DFT results

Within r²SCAN, Cu$_6$MgO$_8$ [Fm$\bar{3}$m, #225] (remark: may be too low, without LO-TO splitting) is found to have a phonon cut-off frequency ν$_{max}$ of 620 cm-1. Within r²SCAN+rVV10, a (010)-oriented Cs$_4$Na$_2$Y$_2$(O$_2$)F$_{10}$ surface [Fmmm, #69] is found to have a surface energy γ of 0.39 J/m^2. Ba$_2$BiAlO$_6$ [R$\bar{3}$m, #166] was studied in r²SCAN + SOC, where its spin-splitting energy ΔE (VB) equals 0.00 meV, its linear-in-k valence-band spin-splitting parameter equals 0.00 eV Å, its conduction band spin-splitting energy equals 0.00 meV and its CB spin-splitting coefficient α equals 0.00 eV Å. YTaO$_4$ (yttrium tantalate) [C2/m, #12] was studied in PBEsol (remark: doubtful: two programs disagree under PBEsol), where its hole conductivity effective mass (directional harmonic mean) equals 7.887 m_0. Sc$_6$GeTe$_3$Se$_2$ [C2/m, #12] was studied in r²SCAN, where its occupation n_3d per Sc atom equals 1.9, its Sc 3d-band center vs. E$_F$ (occupied states) equals -2.83 eV, its occupation n_4s per Ge atom equals 1.4, its Ge 4s-band center vs. E$_F$ (occupied states) equals -9.08 eV, its occupation n_4p per Ge atom equals 3.4 and its Ge 4p-band center vs. E$_F$ (occupied states) equals -2.50 eV. Within r²SCAN, La$_2$Pt$_4$AgP$_3$ [P$\bar{4}$m2, #115] is found to have a distance between the nearest platinum and phosphorus atoms of 2.30 Å, a distance between the nearest platinum and silver atoms of 2.63 Å and a distance between the nearest lanthanum and platinum atoms of 3.21 Å. YLa$_2$O$_4$Cl [P4/mmm, #123] was studied in PBEsol, where its crystal density equals 5.465 g/cm³, its mean nearest-neighbor separation equals 2.426 Å, its lattice parameter a equals 3.954 Å, its c equals 9.059 Å and its mean distance between the yttrium site and the 8 closest atoms equals 2.396 Å. Within r²SCAN + SOC, electron carriers in CuScTe$_2$ [C2/m, #12] (remark: The undoped crystal's own electrons and holes change the coefficient by 10 μV/K or more up to 10¹⁹ per cm³ at 300 K, up to 10²⁰ at 600 K and up to 10²⁰ at 900 K, and the second set's often at heavier doping and lower temperature too. Those values, of which some even have their sign reversed, hang on the gap, and on giving electrons and holes the same relaxation time. r2SCAN usually makes a gap too narrow. HSE06 gives these bands a gap of 0.48 eV) is found to have a thermoelectric power at 300 K and a carrier density of 1e+18 cm⁻³ of -32 μV/K, a thermoelectric power at 300 K and a carrier density of 1e+19 cm⁻³ of -305 μV/K, a thermoelectric power at 300 K and a carrier density of 1e+20 cm⁻³ of -170 μV/K and a thermoelectric power at 300 K and a carrier density of 1e+21 cm⁻³ of -71 μV/K. AgIr$_5$S$_8$ [F$\bar{4}$3m, #216] was studied in r²SCAN, where its ratio of absorption cross-section to particle volume for a small sphere suspended in water at wavelengths of 400 to 700 nm equals 11 μm²/μm³ and its ratio of absorption cross-section to particle volume for a small sphere suspended in water at wavelengths of 700 to 1350 nm equals 7.6 μm²/μm³. Within LAK, KMg$_4$Sb$_3$ [R$\bar{3}$m, #166] (remark: doubtful: it includes the strain energy of another functional's geometry) is found to have a ΔH$_f$ of -0.48 eV atom⁻¹. Within r²SCAN+rVV10, Ge–Te–Se glass (16 at.% Ge, 22 at.% Te and 62 at.% Se) (remark: a learned potential made the glass) is found to have a volumetric mass density of 4.62 g/cm³. Within r²SCAN+rVV10, CuRhO$_2$(01$\bar{1}$2) grown on Cu$_2$ZnSiTe$_4$(001) is found to have an interfacial work of separation of 1.00 J/m^2, a shortest film–substrate distance of 1.97 Å and an interface dipole potential step ΔV of 0.47 eV. Y$_4$PtTe [Pnma, #62] was studied in r²SCAN, where its net spin moment equals 0.00 μB/atom. Within r²SCAN+rVV10 with HSE06 band edges, CuGaSe$_2$(110) with a Ta$_2$AlC(0001) overlayer (remark: this method failed a lab check: a barrier's change between two metals on one substrate) is found to have an n-type SBH of 0.0231 eV and a p-type SBH of 1.34 eV. Si-Sc-Ta-La-O-N glass (cation ratio Si:Sc:Ta:La = 41:22:21:16, N/(N+O) = 0.09) was studied in r²SCAN (remark: a learned potential made the glass), where its calculated bandgap energy with band tails included equals 3.436 eV. Within r²SCAN, Cs$_2$K$_2$Cd$_4$AsP$_3$ [Cm, #8] is found to have a hole conductivity effective mass (directional harmonic mean) of 0.120 m_0, a maximum phonon frequency at Γ (simulation cell) of 294.6 cm-1 and a mixing energy relative to CsKCd$_2$P$_2$ and CsKCd$_2$As$_2$ in the P$\bar{3}$m1 structure of 2.059 meV/atom.